{"compound": "SrZnGeO4", "space_group": "I-4", "method": "PBEsol, for one domain at 0 K", "absolute c-axis piezoelectric strain coefficient d_33 [pC/N]": 0.0}
{"compound": "Mg4MnO5", "space_group": "I4/m", "method": "r2SCAN", "volumetric mass density [g/cm³]": 4.00, "energy relative to competing phases [meV atom⁻¹]": 24, "cohesive energy per atom [eV/atom]": 5.16}
{"compound": "RbAlGe3O8", "space_group": "P-1", "method": "r2SCAN+rVV10", "calculated minimum direct band gap [eV]": 4.27}
{"compound": "CaPt2Ga2", "space_group": "I4/mmm", "method": "r2SCAN, for the best-conducting or the mean polarisation", "first plasmon energy E_p (best-conducting or mean polarisation) [eV]": 13.21}
{"compound": "ThC2", "space_group": "P3121", "method": "r2SCAN+rVV10", "plasma frequency maximized over polarization directions [eV]": 5.97, "plasma frequency anisotropy (ω_p,max − ω_p,min) [eV]": 3.62}
{"compound": "Re3Ga", "space_group": "Pm-3n", "method": "PBEsol", "bulk modulus B_0 [GPa]": 310}
{"compound": "CsKPtTe2", "space_group": "Cmcm", "method": "optB86b-vdW", "volumetric mass density [g/cm³]": 5.71, "energy relative to competing phases [meV atom⁻¹]": 142}
{"compound": "Li", "space_group": "Fm-3m", "system": "neutral boron interstitial defect, 36 atoms/cell", "method": "PBEsol", "largest displacement magnitude among host-lattice atoms [angstrom]": 0.694}
{"compound": "KAuTl2", "space_group": "P63/mmc", "method": "r2SCAN", "volumetric mass density [g/cm³]": 8.90, "cohesive energy per atom [eV/atom]": 2.27, "density of states at the Fermi level [per eV per atom]": 0.49}
{"compound": "Li3Pd4In4", "space_group": "Pm", "method": "r2SCAN+rVV10", "volumetric mass density [g/cm³]": 7.90, "cohesive energy per atom [eV/atom]": 3.56, "density of states at the Fermi level [per eV per atom]": 0.356}
{"compound": "Pt3TeS3Se2", "space_group": "Cm", "system": "neutral selenium-on-sulfur antisite (site 1 of 3), 27 atoms/cell", "method": "PBE+D3(BJ)", "remark": "doubtful", "DOS near E_F (about ±0.4 eV) [states/eV per atom]": 0.245}
{"compound": "Pd2AuBi", "space_group": "Fm-3m", "method": "r2SCAN", "hyperbolic bandwidth [eV]": 0.00, "CIE 1976 a,b chroma": 3, "CIELAB lightness": 79, "a* (CIE 1976 L*a*b*)": 0.00, "yellowness (b*)": 3, "lowest of the three principal plasma energies [eV]": 6.18}
{"compound": "SrPbTi2S6", "space_group": "P4/mmm", "system": "at a pressure of 3 GPa", "method": "rSCAN", "calculated band-gap energy [eV]": 0.0}
{"compound": "Lu3In3SiF22", "space_group": "R-3", "method": "r2SCAN", "volumetric mass density [g/cm³]": 4.73, "energy relative to competing phases [meV atom⁻¹]": 31, "cohesive energy per atom [eV/atom]": 5.03}
{"compound": "Mn5NiGa3", "space_group": "C2/m", "method": "r2SCAN", "magnetic moment [Bohr magnetons per atom]": 1.6}
{"compound": "Ba5Sb2Te5F6", "space_group": "Cm", "method": "HSE06 with spin-orbit coupling", "HSE06+SOC band gap [eV]": 0.35, "HSE06 spin splitting at the valence band maximum [meV]": 0.000, "HSE06 valence-band-edge Rashba constant [eV Å]": 0.00, "HSE06 spin splitting at the conduction band minimum [meV]": 163, "fraction of the CBM spin texture along a single axis (HSE06) [%]": 100, "overall uniaxial spin fraction at the conduction band minimum in HSE06 [%]": 100}